4H SiC(10-10)/MgF<sub>2</sub>(110) (P4<sub>2</sub>/mnm) heterojunction | r²SCAN+rVV10 with HSE06 band edges | valence band discontinuity ΔE<sub>v</sub> (positive if higher in SiC): 5.86 eV | conduction band discontinuity ΔE<sub>c</sub> (positive if higher in SiC): -0.63 eV
ZrNiAuAl [P63mc] | r²SCAN | L*: 75 | CIELAB a* (+ red, − green): -3 | CIELAB b* (+ yellow, − blue): -3 | CIE 1976 a,b chroma: 4
YAB (YAl<sub>3</sub>(BO<sub>3</sub>)<sub>4</sub>) [#155] | SCAN, Reuss's bound, as under hydrostatic pressure | compression modulus: 199 GPa
ZrCuSi [#62], (100) slab, top layer half a plane of Zr, then half a plane of Zr and Cu | r²SCAN | E<sub>surf</sub>: 2.24 J/m^2